DFT results

[r²SCAN+U shifted to the HSE06 gap] trigonal LaNiNpO₆ (P3̄1c, no. 163): ordinary-ray index of refraction at a wavelength of 589 nm = 2.31, c-axis refractive index at 589 nm = 2.21
[r2SCAN] tetragonal WMo₈ (I4/mmm, no. 139): volume = 15.7 Å3/atom
[r²SCAN with spin–orbit coupling] orthorhombic MgSeO₃ (Pnma, no. 62), electrons: S (900 K, doping 1e+18 cm⁻³) = -752 uV/K, S (900 K, doping 1e+19 cm⁻³) = -554 uV/K, S (900 K, doping 1e+20 cm⁻³) = -356 uV/K, S (900 K, doping 1e+21 cm⁻³) = -165 uV/K
[PBEsol] TaPd2Zn, (110) film, about 8 Å thick, with Pt for the outermost Pd: workfunction = 4.89 eV
[r2SCAN] AgCu6VMo5O24 (P1): valence band effective density of states N_v at room temperature = 1e+21 cm^-3, energy separation to the next valence band of the same spin = 0.37 eV, absolute VBM↑–VBM↓ separation = 0.01 eV
[r2SCAN] monoclinic CaAl₂Si₂O₈ (P2₁, no. 4): frequency of the most intense Raman mode = 510 cm⁻¹, percent area of the most intense Raman band = 32, Raman efficiency of the strongest peak = 18 ×10⁻⁹ per cm per sr, total Raman scattering efficiency S = 56 ×10⁻⁹ per cm per sr, Tr(ε_∞)/3 = 2.48
[r2SCAN] TiIr (Pm-3m), (111) surface, ending in half a plane of Ti over Ir: workfunction = 3.69 eV
[r2SCAN] SrRu2Sn2B (P4/mmm): imaginary part of the dielectric constant due to interband transitions at 3 eV = 15, imaginary part of the dielectric constant due to interband transitions at 5 eV = 8.7
[r2SCAN] monoclinic Ti₄Ta₂In (C2/m, no. 12): on-site magnetic moment m_Ta = -0.11 Bohr magnetons, on-site magnetic moment m_In = -0.05 Bohr magnetons
[r²SCAN+rVV10] monoclinic Na₂MnCrTe₄ (P2/m, no. 10): principal component of the electric field gradient at the manganese site = 0.51 ×10²¹ V/m², Mn-site field-gradient asymmetry parameter = 0.17, size of the Mn NMR quadrupolar coupling C_Q = 4.03 MHz, frequency of the uppermost Mn NQR line = 1.20 MHz, principal component of the electric field gradient at the chromium site = 0.67 ×10²¹ V/m², Cr-site field-gradient asymmetry parameter = 0.28
[r²SCAN+U+rVV10] triclinic MoC₄O₄F₆ (P1̄, no. 2): elastic modulus c44 = 7.8 GPa, elastic modulus c55 = 11.0 GPa, elastic modulus c66 = 8.4 GPa, elastic modulus c14 = -1.2 GPa, elastic modulus c15 = 3.8 GPa, elastic modulus c16 = 0.6 GPa
[r²SCAN+U+rVV10] monoclinic AgMnH₂Cl₈ (C2/m, no. 12): m*_DOS (electrons) = 11 m₀, N_c at room temperature = 8.6e+20 cm^-3, spacing of the two lowest conduction bands in the spin channel of the CBM = 0.25 eV, hole mass = 3.4 m₀, hole DOS mass m_dh = 8.8 m₀, valence band effective density of states N_v at room temperature = 6.6e+20 cm^-3
[r2SCAN] amorphous La-Zr-O (cation ratio La:Zr = 95:5) (remark: a learned potential made the glass): total dielectric constant (electronic + ionic) = 25.852
[PET-OMat-S (machine-learned potential)] cubic SrMgSi (F4̄3m, no. 216): Mg₂Si–Sr₂Si mixing energy (Fm3̄m endmembers as reference) = -6.809 meV atom⁻¹
[r2SCAN] orthorhombic Ce₂IrPdGe₄ (Amm2, no. 38): Ce spin moment magnitude (with SOC) = 0.91 Bohr magnetons
[PBEsol] FeAs2 (I4/mcm): lowest ω_opt(Γ) (< 0 if imaginary) = 121.9 cm⁻¹
[r2SCAN] tetragonal MgZrCr (P4/nmm, no. 129) (remark: The state that began with all its spins parallel has lost its moments, and lies 290 meV per spin above this order in r2SCAN, which is far less than parallel spins do in the model. So its spins don't follow the model, and none of these values can be relied on): Néel temperature = 1200 K, MFA critical temperature T_c = 3040 K, Curie–Weiss temperature = -2430 K, bandwidth of the spin-wave dispersion = 819 meV
[r2SCAN] Cu2MgSnS4 (I-42m): Δa/a_0 in percent at a ΔV/V_0 of 1% = 0.32, Δc/c (%) per 1% ΔV/V = 0.36
[r2SCAN] tetragonal FeRhGa₂ (P4/mmm, no. 123) (remark: With all its spins parallel, the crystal lies 61 meV per spin above this order in r2SCAN, which is far less than in the model. So its spins don't follow the model, and none of these values can be relied on): Curie–Weiss temperature = -898 K, bandwidth of the spin-wave dispersion = 259 meV, maximum spin-wave velocity = 130 km s⁻¹, spin-wave velocity along the slowest direction = 49 km s⁻¹
[r²SCAN+rVV10] CeSnBr6 (C2/m): valence band effective density of states N_v at room temperature = 1e+20 cm^-3, E(VB) − E(VB−1) = 0.95 eV
[r2SCAN] Na3LiCe3S8 (R-3m): calculated band-gap energy = 0.92 eV
[PBEsol] monoclinic In₂AlAs₂Sb(010) slab (Cm, no. 8), slab thickness = 8.6 Å: E_surf = 0.53 J/m²
[r2SCAN] tetragonal ScSi (I4₁/amd, no. 141), spin-restricted: volume = 18.0 Å3/atom
[r²SCAN+rVV10] amorphous Si₀.₇₂₂N₀.₂₇₈:H (10 at.% H, ρ = 2.243 g/cm³) (remark: a learned potential made the glass): isochoric specific heat capacity from harmonic phonons at 500 K = 0.940 J g⁻¹ K⁻¹, isochoric specific heat capacity from harmonic phonons at 600 K = 0.987 J g⁻¹ K⁻¹
[r2SCAN] monoclinic Ni₃AgSn₃ (Cm, no. 8): average distance from the Ag site to its 9 nearest neighbors = 2.814 Å
[r2SCAN] orthorhombic RbCu₂TaS₄ (Ama2, no. 40): energy above the convex hull = 0.0 meV atom⁻¹, E_coh per atom = 4.57 eV per atom, calculated density = 4.43 g/cc, formation enthalpy with spin-orbit coupling = -1.025 eV per atom
[r²SCAN+U] tetragonal Ba₂Cu₂CmNbO₈ (P4/mmm, no. 123): energy above the convex hull = 0.0 meV atom⁻¹, calculated density = 7.69 g/cc, M_tot = 0.00 μB per formula unit, formation enthalpy with spin-orbit coupling = -2.628 eV per atom
[r²SCAN with HSE06 band edges] cubic PtAs₂ (Pa3̄, no. 205), Ge_As center: ε(0/−) − E_v = 0.00 eV, E_c − ε(0/−) = 0.60 eV
[r2SCAN] BiAlTeO6 (P312): mean on-site force constant Φ_ii of Bi = 145 N/m, mean on-site force constant Φ_ii of Al = 307 N/m, mean on-site force constant Φ_ii of Te = 767 N/m, mean on-site force constant Φ_ii of O = 234 N/m
[r²SCAN+rVV10] tetragonal Ca₂As₂Te (I4/mmm, no. 139): unscreened intraband plasma energy = 5.87 eV, minimum unscreened plasma energy over polarizations = 0.16 eV, first (lowest) plasmon energy = 14.88 eV, −ε_1/ε_2 at 633 nm = 2.2, solar absorptivity of the opaque material = 41 %
[r2SCAN] ScRh2Si3 (I4/mmm): bulk modulus B_0 = 162 GPa
[r2SCAN] MnPd6Cu2 (C2/m): principal component of the electric field gradient at the manganese site = -1.83 ×10²¹ V/m², Mn-site field-gradient asymmetry parameter = 0.16, size of the Mn NMR quadrupolar coupling C_Q = 14.6 MHz, frequency of the uppermost Mn NQR line = 4.36 MHz, principal component of the electric field gradient at the copper site = -0.87 ×10²¹ V/m², Cu-site field-gradient asymmetry parameter = 0.34